Calculated properties

r2SCAN meta-GGA run on Ba₃Sr₄Ca₃ (space group Pm) finished: E_coh = 1.92 eV atom⁻¹, DOS at EF = 0.73 per eV per atom, γ_bare = 17.3 mJ/(mol K²), crystallographic density Dx = 2.60 g/cm³
r2SCAN meta-GGA run on HfZrTi (space group P6₃/mmc) finished: energy above the hull (EAH) = 16 meV per atom, E_coh = 5.59 eV atom⁻¹, DOS at EF = 0.74 per eV per atom, γ_bare = 5.22 mJ/(mol K²), crystallographic density Dx = 8.43 g/cm³, energy of formation including the spin-orbit interaction = -0.011 eV atom⁻¹
r2SCAN+rVV10 run on Y₆IrBi₂ (space group P6̄2m) finished: energy above the hull (EAH) = 18 meV per atom, E_coh = 5.10 eV atom⁻¹, DOS at EF = 0.46 per eV per atom, γ_bare = 9.72 mJ/(mol K²), crystallographic density Dx = 7.55 g/cm³, energy of formation including the spin-orbit interaction = -0.772 eV atom⁻¹
a learned potential, harmonic, at constant volume, without any electrons' part, on a structure that the potential relaxed and DFT didn't run on B₄C (space group Cm) finished: harmonic phonon heat capacity at 298 K calculated with a machine-learned potential = 50.5 J/(mol K); vs experiment: B4C (R-3m): heat capacity = 53.15 J/(mol K) (ceramic)
r2SCAN meta-GGA run on ZnSiTeO6 (space group P-31c) finished: heat capacity at 50 K and constant volume = 17.1 J/(mol K), heat capacity at 100 K and constant volume = 49.5 J/(mol K), heat capacity at 200 K and constant volume = 108.9 J/(mol K), heat capacity at 298 K and constant volume = 150.3 J/(mol K), heat capacity at 600 K and constant volume = 199.8 J/(mol K), heat capacity at 1000 K and constant volume = 215.1 J/(mol K)
r2SCAN meta-GGA run on Ca3IrCu (space group Pmmn) finished: energy above the hull (EAH) = 48 meV per atom, E_coh = 3.69 eV atom⁻¹, DOS at EF = 0.32 per eV per atom, γ_bare = 3.80 mJ/(mol K²), crystallographic density Dx = 5.00 g/cm³, energy of formation including the spin-orbit interaction = -0.224 eV atom⁻¹
r2SCAN meta-GGA run on Rh5Ir6Cu (space group Immm) finished: energy above the hull (EAH) = 56 meV per atom, E_coh = 6.12 eV atom⁻¹, DOS at EF = 1.19 per eV per atom, γ_bare = 33.6 mJ/(mol K²), crystallographic density Dx = 17.33 g/cm³, energy of formation including the spin-orbit interaction = 0.017 eV atom⁻¹
r2SCAN+rVV10 run on PtTe₂Br (space group C2/m) finished: energy above the hull (EAH) = 7 meV per atom, E_coh = 3.59 eV atom⁻¹, DOS at EF = 0.03 per eV per atom, γ_bare = 0.28 mJ/(mol K²), crystallographic density Dx = 7.98 g/cm³, energy of formation including the spin-orbit interaction = -0.417 eV atom⁻¹
r2SCAN meta-GGA run on Sr2BiIn3O8 (space group R3m) finished: S_vib at 50 K = 34 J/(mol K), S_vib at 100 K = 102 J/(mol K), S_vib at 200 K = 237 J/(mol K), S_vib at 298 K = 344 J/(mol K), S_vib at 600 K = 566 J/(mol K), S_vib at 1000 K = 739 J/(mol K)
PBEsol+DMFT run on YTiAg₄ (space group Cmmm), in the unit cell of YScAg₄ finished: electronic specific-heat coefficient γ = 24.336 mJ/(mol K²)
PBEsol+DMFT run on Ti₂GeSi₂ (space group Immm) finished: electronic specific-heat coefficient γ = 3.515 mJ/(mol K²)
r2SCAN meta-GGA run on HfZrC2 (space group P4/mmm) finished: heat capacity at 50 K and constant volume = 9.6 J/(mol K), heat capacity at 100 K and constant volume = 30.0 J/(mol K), heat capacity at 200 K and constant volume = 58.8 J/(mol K), heat capacity at 298 K and constant volume = 75.2 J/(mol K), heat capacity at 600 K and constant volume = 92.4 J/(mol K), heat capacity at 1000 K and constant volume = 96.8 J/(mol K)
r2SCAN meta-GGA run on CaFe₆As₄ (space group P6̄m2) finished: energy above the hull (EAH) = 100 meV per atom, E_coh = 3.99 eV atom⁻¹, DOS at EF = 0.48 per eV per atom, γ_bare = 12.4 mJ/(mol K²), crystallographic density Dx = 6.72 g/cm³
r2SCAN meta-GGA run on Cu₆Zn (space group R3̄) finished: energy above the hull (EAH) = 3 meV per atom, E_coh = 3.59 eV atom⁻¹, DOS at EF = 0.29 per eV per atom, γ_bare = 4.83 mJ/(mol K²), crystallographic density Dx = 9.05 g/cm³
r2SCAN+rVV10 run on Rb₂Pa₂UTe₆ (space group C2/m) finished: energy above the hull (EAH) = 30 meV per atom, E_coh = 4.45 eV atom⁻¹, DOS at EF = 0.41 per eV per atom, γ_bare = 10.6 mJ/(mol K²), crystallographic density Dx = 6.15 g/cm³, energy of formation including the spin-orbit interaction = -1.130 eV atom⁻¹
PET-MAD, harmonic, on a structure that the potential relaxed and DFT didn't run on Zn₃PtO₅ (space group Pbam) finished: edge ratio ν_high/ν_low of the lowest-lying vibrational band gap predicted by an ML potential (1 for a gapless spectrum) = 1, ZPE (MLIP) = 63.7 meV per atom, harmonic lattice entropy at 298 K from ML force field phonons = 183.6 J/(mol K)